tetragonal MgBeSi2As4 (space group I-4), tantalum-for-silicon substitution by the study of a defect in HSE06 (with r²SCAN's lattice and size correction) => defect's acceptor level by HSE06, above the valence-band top 1.51 eV, defect's deepest level by HSE06, from the nearer band edge 0.82 eV, Ta's donor level below the conduction-band bottom, by HSE06 0.95 eV